Simulation summary

PBE predicts that SnZn5S3Se3 (space group P3m1) has a unit-cell volume (Z = 1) of 285.0 Å³.

MACE-MPA-0 (machine-learned potential) predicts that ZnEuGe (space group P6₃/mmc, #194) has a unit-cell volume (6 atoms) of 138.3 Å³ and a volume per atom of 23.05 Å³.